Calculated properties

B2 TiFe; r2SCAN with the coupling to phonons; γ (r2SCAN): 0.97 mJ/(mol K²) [measured: Sommerfeld coefficient = 0.18 mJ/(mol K²) (CsCl type, annealed)]
ReAlGe (I4mm), element: Ge; a learned potential, harmonic, on a structure that the potential relaxed and DFT didn't; first phononic band gap edge ratio from a machine-learned interatomic potential (upper/lower, 1 when there is no gap): 1.06; zero-point energy from a machine-learned potential: 42.0 meV atom⁻¹; vibrational entropy at 298 K from a machine-learning potential: 78.6 J/(mol K); average vibrational frequency of Ge from a machine-learning potential: 204 cm⁻¹; 1D u_rms (Ge, 298 K, ML potential): 0.058 angstrom
PtAs2 (Pa-3); PET-OMAD-S (machine-learned potential); lowest q = 0 optical phonon frequency ν_opt (minus sign if imaginary): 99.83 cm⁻¹; mean linear thermal expansivity at 300 K: 7.770 10⁻⁶/K; macroscopic Grüneisen parameter at 300 K: 1.531; Cp (300 K): 70.50 J/(mol K); standard entropy at 298.15 K: 92.64 J/(mol K)
OsO2 (P42/mnm); PET-OMAD-S (machine-learned potential); lowest q = 0 optical phonon frequency ν_opt (minus sign if imaginary): 155.2 cm⁻¹; mean linear thermal expansivity at 300 K: 2.360 10⁻⁶/K; macroscopic Grüneisen parameter at 300 K: 0.700; Cp (300 K): 54.24 J/(mol K); standard entropy at 298.15 K: 52.68 J/(mol K) [measured: linear thermal expansion coefficient = 2.1 10⁻⁶/K (rutile, in the basal plane, 298 K), heat capacity = 13.646 cal/(mol K) (298 K), standard entropy = 51.88 J/(mol K) (tetragonal, 298 K)]
Cs2Ra2SnTe (P21/m), temperature: 600; self-consistent phonons (a learned potential corrected by r2SCAN, on DFT's structure as the potential relaxed it when warm); S_vib (600 K, SCPH, r2SCAN-corrected MLIP): 462.6 J/(mol K); lowest temperature of dynamical stability from SCPH with an r2SCAN-corrected MLIP: 0.0 K; SCPH anharmonicity σ at T = 600 K excluding zero-point fluctuations (interatomic potential corrected to the r2SCAN level): 0.42
HgInSbTe (R3m); PBEsol, quasi-harmonic to first order, at constant pressure, with the electrons' part, if any; heat capacity at constant pressure at 300 K by PBEsol: 97.6 J/(mol K)
hafnium silicon selenide (HfSiSe) (P4/nmm); PBEsol; lowest q = 0 optical phonon frequency ν_opt (minus sign if imaginary): 97.13 cm⁻¹; mean linear thermal expansivity at 300 K: 8.965 10⁻⁶/K; macroscopic Grüneisen parameter at 300 K: 1.558; Cp (300 K): 69.03 J/(mol K); standard entropy at 298.15 K: 85.50 J/(mol K)
ordered Hf0.25Ti0.75C (Pm-3m); PET-OMAD-S (machine-learned potential); mean linear thermal expansivity at 300 K: 6.969 10⁻⁶/K; macroscopic Grüneisen parameter at 300 K: 1.610; Cp (300 K): 36.74 J/(mol K); standard entropy at 298.15 K: 30.84 J/(mol K)